{"formula": "RbCuHgS2", "sg": "Cccm", "xc": "r2SCAN+rVV10", "total spin moment [μB per formula unit]": 0.00}
{"formula": "PdNi", "sg": "P-3m1", "xc": "DFT (LDA)", "remark": "another spin order may be lower", "total spin moment [μB/formula unit]": 0.98}
{"formula": "CdMnO2", "sg": "Pmmm", "xc": "revPBE", "total spin moment [μB/formula unit]": 0.00}
{"formula": "ZrNbO2Cl4", "sg": "P-1", "xc": "r2SCAN+D4", "total magnetic moment [μB per formula unit]": 0.00}
{"formula": "TlCuZrSe3", "sg": "Cmcm", "xc": "r2SCAN+rVV10", "magnetic moment [μB/formula unit]": 0.00}
{"formula": "PdO2", "sg": "P63mc", "xc": "optB86b-vdW", "magnetic moment per formula unit [μB]": 0.00}
{"formula": "K2Ti3O7", "sg": "Aem2", "xc": "r2SCAN+rVV10", "total magnetic moment [μB per formula unit]": 0.00}
{"formula": "Zr2Ta2SnC3Sb", "sg": "P3m1", "xc": "DFT-r2SCAN", "magnetic moment [μB/formula unit]": 0.00}
{"formula": "ZnMnGe2O6", "sg": "P21/c", "xc": "r2SCAN+U", "net moment [μB/formula unit]": 0.00}
{"formula": "CrSCl", "sg": "P3m1", "xc": "r2SCAN+rVV10", "net magnetic moment per f.u. [μ_B]": 3.0}
{"formula": "Sc2Mn3Ru", "sg": "C2/m", "xc": "DFT-r2SCAN", "magnetic moment [μB/formula unit]": 2.5}
{"formula": "Ni7Au6Ge2", "sg": "Fd-3m", "xc": "DFT-PBE", "magnetic moment per formula unit [μB]": 0.00}
{"formula": "CrB-type NiB", "xc": "r2SCAN+rVV10", "magnetic moment [μB/formula unit]": 0.00}
{"formula": "CeB2O4Cl", "sg": "P-1", "xc": "HSE06+D3", "net moment per formula unit [μB]": 1.00}
{"formula": "WMoTe4", "sg": "P-6m2", "xc": "HSE06+D3", "net moment per formula unit [μB]": 0.00}
{"formula": "Mn2RhB2", "sg": "Cmmm", "xc": "DFT-PBEsol", "remark": "another spin order may be lower", "total magnetic moment [μB/formula unit]": 3.79}
{"formula": "Bi3In5Se12", "sg": "Ia-3d", "xc": "HSEsol", "magnetic moment [μB/formula unit]": 0.00}
{"formula": "Ti4Ga2C3", "sg": "R-3m", "xc": "DFT-r2SCAN", "total magnetic moment per formula unit [μB]": 0.00}
{"formula": "CdGeSbAs", "sg": "Cc", "xc": "r2SCAN+rVV10", "net magnetic moment [μB per formula unit]": 0.00}
{"formula": "TiFeCoSi", "sg": "F-43m", "xc": "PBEsol+SOC", "remark": "other calculations of this phase find no net moment", "net moment per formula unit [μB]": 1.00}
{"formula": "Fe4Pt4AlGa", "sg": "P2/m", "xc": "optB86b-vdW", "remark": "another spin order may be lower", "magnetic moment per formula unit [μB]": 11.01}
{"formula": "ScTaNbO6", "sg": "P42nm", "xc": "DFT-r2SCAN", "total magnetic moment [μB/formula unit]": 0.00}
{"formula": "Mg4BAsSe4", "sg": "P3m1", "xc": "r2SCAN+rVV10", "net moment [μB/formula unit]": 0.00}
{"formula": "BaIr2P2", "sg": "P4/nmm", "xc": "DFT-r2SCAN", "magnetic moment [μB per formula unit]": 0.00}